monoclinic Ga4Al2AsP5 in #8 | DFT-PBEsol | Vickers hardness (empirical model): 7.197 GPa | polycrystalline longitudinal sound velocity: 6.221 km s⁻¹ | aggregate shear-wave velocity VS: 3.553 km s⁻¹ | Debye temperature (elastic): 428.6 K